Simulation summary

* epsilon-TiH2 (space group I4/mmm): DFT (r2SCAN) electronic DOS in a window of about ±0.2 eV centered on the Fermi energy 0.332 states/eV per atom, average electron speed at the Fermi level 2.672 10⁵ m/s, energy relative to the fluorite phase -4.15 meV per atom